La2Pd4GeSb3 in No. 115 | mBEEF (remark: doubtful) | electronic density of states near the Fermi level (within about 0.2 eV): 0.364 states/eV per atom
ZrWS3Se in No. 6, [001] axis strained uniaxially by +3% | GFN1-xTB (tight binding) (remark: doubtful: it relaxed to a cell whose proportions differ from the given one's by over 8%) | electronic density of states near the Fermi level (within about 0.2 eV): 0.873 states/eV per atom | elastic strain energy: 3.978 meV per atom | stress along the uniaxial loading direction (positive for tension): 1.959 GPa
BaAgIn6 in No. 123 | MS2 | electronic density of states near the Fermi level (within about 0.2 eV): 0.280 states/eV per atom
VAg3 in No. 139 | mBEEF (remark: not the ground state) | electronic density of states near the Fermi level (within about 0.2 eV): 0.554 states/eV per atom | mean Fermi velocity ⟨v_F⟩: 4.513 10⁵ m/s | spin polarisation near the Fermi level: 14.67 % | largest atomic spin magnetic moment: 2.495 μ_B